DFT results

According to DFT (r2SCAN), PdSr (No. 63) has a vib. entropy (50 K) of 16.4 J/(mol K), a vib. entropy (100 K) of 41.4 J/(mol K), a vib. entropy (200 K) of 73.0 J/(mol K), a vib. entropy (298 K) of 92.4 J/(mol K), a vib. entropy (600 K) of 127.0 J/(mol K) and a vib. entropy (1000 K) of 152.4 J/(mol K).